Simulation summary

* iron(II) titanate (FeTiO₃) (Cc, no. 9): r2SCAN+U rms displacement along one axis at 298 K (Fe) 0.074 Å, rms displacement along one axis at 298 K (Ti) 0.063 Å, rms displacement along one axis at 298 K (O) 0.075 Å
* SmPO4 (P21/c): DFT (r2SCAN) rms displacement along one axis at 298 K (Sm) 0.067 Å, rms displacement along one axis at 298 K (P) 0.062 Å, rms displacement along one axis at 298 K (O) 0.086 Å
* ZnCoCr₄O₈ (F-43m, no. 216): r2SCAN+U rms displacement along one axis at 298 K (Zn) 0.070 Å, rms displacement along one axis at 298 K (Co) 0.067 Å, rms displacement along one axis at 298 K (Cr) 0.056 Å, rms displacement along one axis at 298 K (O) 0.066 Å
* Ga₂VMoO₆ (C2/c, no. 15): r2SCAN+U rms displacement along one axis at 298 K (Ga) 0.071 Å, rms displacement along one axis at 298 K (V) 0.066 Å, rms displacement along one axis at 298 K (Mo) 0.065 Å, rms displacement along one axis at 298 K (O) 0.084 Å
* IrP3O9 (P-1): DFT (r2SCAN) rms displacement along one axis at 298 K (Ir) 0.071 Å, rms displacement along one axis at 298 K (P) 0.079 Å, rms displacement along one axis at 298 K (O) 0.103 Å
* Li5CrBr8 (Cmmm): r2SCAN+U rms displacement along one axis at 298 K (Li) 0.184 Å, rms displacement along one axis at 298 K (Cr) 0.111 Å, rms displacement along one axis at 298 K (Br) 0.132 Å
* YRuSi (Pnma, no. 62): DFT (r2SCAN) rms displacement along one axis at 298 K (Y) 0.075 Å, rms displacement along one axis at 298 K (Ru) 0.069 Å, rms displacement along one axis at 298 K (Si) 0.075 Å
* Nb₃Te₄ (P6₃/m, no. 176): r2SCAN+rVV10 rms displacement along one axis at 298 K (Nb) 0.078 Å, rms displacement along one axis at 298 K (Te) 0.079 Å